We ran r2SCAN on rhombohedral Na₃OCl [R-3] and found that its formation enthalpy is -1.61 eV atom⁻¹. When monoclinic Na₂Ni₃O₆ [C2/m] is calculated with r2SCAN, the largest site-resolved magnetic moment is 1.60 Bohr magnetons, the saturation magnetization is 0.00 T and the ferromagnetic stabilization energy relative to the lowest competing magnetic order is -7 meV per magnetic atom. We ran PBEsol on cubic perovskite cesium cadmium chloride and found that its lowest q = 0 optical phonon frequency ν_opt (minus sign if imaginary) is 45.88 cm⁻¹. We ran r2SCAN on La2GeI2 [R-3m] and found that its ion-clamped dielectric constant (r²SCAN) is 9.69. When rhombohedral La₂Si₆O₁₅ [R-3c] is calculated with r2SCAN, the E_hull (compound itself excluded from the hull) is 32 meV per atom. We ran r2SCAN+rVV10 on orthorhombic U₂O₂Cl₅ [Cmmm] and found that its volume is 26.6 Å^3/atom. We ran PBE+D3(BJ) on a free-standing 2D crystal of monoclinic NbWTe₄ [Cm] (2 layers) and found that its energy of cleavage is 0.67 J/m^2. We ran r2SCAN on monoclinic CaZrCo₄Si₄ [C2/m] and found that its D(E) averaged from about 0.2 eV below to about 0.2 eV above EF is 0.457 states/eV per atom. We ran vdW-DF-cx on L12 TiPd₃ (+1.6% uniaxial strain along [001], other dimensions held) and found that its mean Fermi velocity ⟨vF⟩ is 2.475 10⁵ m/s, its strain energy is 3.413 meV per atom and its σ (uniaxial, tension positive) is 4.573 GPa. We ran G0W0 from r2SCAN on ZnAl2Se4 [I-4] (start: r²SCAN) and found that its smallest vertical quasi-particle gap at the G₀W₀ level with an r²SCAN reference is 3.92 eV and its smallest vertical gap minus band gap by single-shot GW on r2SCAN orbitals is 0.00 eV. As measured, ZnAl2Se4 (I-4) has a band gap of 3.5 eV (single crystal, 298 K). We ran r2SCAN+rVV10 on BaUWO7 [Cmcm] and found that its magnetization M is 0.00 μB/atom. We ran PBEsol on cubic Mg₃CdO₄ [Pm-3m] (-1% biaxial strain in the (001) plane) and found that its total (electronic + ionic) dielectric constant is 18.0. When KSn3As3 [Pnma] is calculated with r2SCAN+rVV10, the formation enthalpy is -0.32 eV atom⁻¹. When tetragonal B₂PSb [P-4m2] (at 6 GPa) is calculated with PBEsol, the CBM effective mass is 0.30 m₀. When orthorhombic CsGaSiO₄ [Pna2₁] is calculated with r2SCAN, the total (electronic + ionic) dielectric constant is 7.2. We ran PBE+SOC on rock-salt lithium iodide (+2% uniaxial strain along [001], other dimensions held) and found that its strain energy is 1.046 meV per atom and its σ (uniaxial, tension positive) is 0.583 GPa.